1. MnAs/Si (110) Schottky junction: r2SCAN with HSE06 band edges (remark: this method failed its lab check) n-type barrier height 0.44 eV, p-type barrier height 0.68 eV